DFT results

formula, symmetry, functional, result
HfCuIn, P63mc, r2SCAN meta-GGA, ε_2 at 3 eV excluding the intraband (Drude) term 17; ε_2 at 5 eV excluding the intraband (Drude) term 13
CuPdRuGe, F-43m, r2SCAN meta-GGA, ε_2 at 0.5 eV excluding the intraband (Drude) term 22; ε_2 at 0.75 eV excluding the intraband (Drude) term 35; ε_2 at 1 eV excluding the intraband (Drude) term 29; ε_2 at 1.25 eV excluding the intraband (Drude) term 22; ε_2 at 1.5 eV excluding the intraband (Drude) term 27; ε_2 at 2 eV excluding the intraband (Drude) term 15
Al8Ca3, Immm, r2SCAN meta-GGA, ε_2 at 0.5 eV excluding the intraband (Drude) term 46; ε_2 at 0.75 eV excluding the intraband (Drude) term 21; ε_2 at 1 eV excluding the intraband (Drude) term 16; ε_2 at 1.25 eV excluding the intraband (Drude) term 17; ε_2 at 1.5 eV excluding the intraband (Drude) term 25; ε_2 at 2 eV excluding the intraband (Drude) term 22
Au4Ag4Pd3, Immm, r2SCAN meta-GGA, ε_2 at 3 eV excluding the intraband (Drude) term 9.0; ε_2 at 5 eV excluding the intraband (Drude) term 4.7
In2Ce, Imma, r2SCAN meta-GGA, ε_2 at 0.5 eV excluding the intraband (Drude) term 57; ε_2 at 0.75 eV excluding the intraband (Drude) term 39; ε_2 at 1 eV excluding the intraband (Drude) term 29; ε_2 at 1.25 eV excluding the intraband (Drude) term 27; ε_2 at 1.5 eV excluding the intraband (Drude) term 25; ε_2 at 2 eV excluding the intraband (Drude) term 21
Ru3Hf2Sc, P4/mmm, r2SCAN meta-GGA, ε_2 at 0.5 eV excluding the intraband (Drude) term 23; ε_2 at 0.75 eV excluding the intraband (Drude) term 12; ε_2 at 1 eV excluding the intraband (Drude) term 5.8; ε_2 at 1.25 eV excluding the intraband (Drude) term 8.3; ε_2 at 1.5 eV excluding the intraband (Drude) term 19; ε_2 at 2 eV excluding the intraband (Drude) term 22
GaZn2Rh4V, P4/mmm, r2SCAN meta-GGA, ε_2 at 0.5 eV excluding the intraband (Drude) term 35; ε_2 at 0.75 eV excluding the intraband (Drude) term 27; ε_2 at 1 eV excluding the intraband (Drude) term 27; ε_2 at 1.25 eV excluding the intraband (Drude) term 25; ε_2 at 1.5 eV excluding the intraband (Drude) term 26; ε_2 at 2 eV excluding the intraband (Drude) term 31
Mn2Cr, P-3m1, r2SCAN meta-GGA, ε_2 at 3 eV excluding the intraband (Drude) term 14; ε_2 at 5 eV excluding the intraband (Drude) term 10
La2Cu, Cmcm, r2SCAN meta-GGA, ε_2 at 3 eV excluding the intraband (Drude) term 9.1; ε_2 at 5 eV excluding the intraband (Drude) term 5.9
SrPdAgZn, R3m, r2SCAN meta-GGA, ε_2 at 0.5 eV excluding the intraband (Drude) term 102; ε_2 at 0.75 eV excluding the intraband (Drude) term 52; ε_2 at 1 eV excluding the intraband (Drude) term 20; ε_2 at 1.25 eV excluding the intraband (Drude) term 9.5; ε_2 at 1.5 eV excluding the intraband (Drude) term 5.9; ε_2 at 2 eV excluding the intraband (Drude) term 3.9
LaZnAs2, P4/nmm, r2SCAN meta-GGA, ε_2 at 3 eV excluding the intraband (Drude) term 15; ε_2 at 5 eV excluding the intraband (Drude) term 9.6
Mn2Ge, I4/mmm, r2SCAN meta-GGA, ε_2 at 0.5 eV excluding the intraband (Drude) term 46; ε_2 at 0.75 eV excluding the intraband (Drude) term 45; ε_2 at 1 eV excluding the intraband (Drude) term 39; ε_2 at 1.25 eV excluding the intraband (Drude) term 31; ε_2 at 1.5 eV excluding the intraband (Drude) term 28; ε_2 at 2 eV excluding the intraband (Drude) term 22